{"compound": "TiZr5C3", "space_group": "R3", "method": "r²SCAN", "energy of formation [eV/atom]": -0.7}